Simulation summary

When monoclinic HfO$_8$SrV$_2$ (space group C2/m) (-1.5% uniaxial strain along [001]) is calculated with HSE06+BSE, the binding energy of the lowest direct exciton is 1.365 eV, the energy of the lowest bright exciton is 3.448 eV and the refractive index at 589 nm with excitons is 2.037.